First-principles data

[r²SCAN+rVV10] CuPtSe2 in C2/m: computed minimum vertical gap between the valence and conduction bands = 0.92 eV
[r²SCAN+rVV10] C8H5F in P2_1: computed minimum vertical gap between the valence and conduction bands = 3.84 eV
[HSE] SiC3 in C2/m: computed minimum vertical gap between the valence and conduction bands = 1.00 eV
[r²SCAN+rVV10] Bi3SbS6 in P21/m: computed minimum vertical gap between the valence and conduction bands = 1.19 eV
[r²SCAN+rVV10] CdS2O3·2H2O in P2_1/c: computed minimum vertical gap between the valence and conduction bands = 3.96 eV
[r²SCANh] delafossite PrCuO2 (remark: 4f levels left out): computed minimum vertical gap between the valence and conduction bands = 3.55 eV
[HSE] Sb3O4F in Cc: computed minimum vertical gap between the valence and conduction bands = 3.75 eV, computed E_g (with SOC) = 3.52 eV, computed min. direct gap (incl. SOC) = 3.72 eV
[HSE] PbAl12O19 in P6_3/mmc: computed minimum vertical gap between the valence and conduction bands = 5.89 eV, computed E_g (with SOC) = 5.17 eV, computed min. direct gap (incl. SOC) = 5.28 eV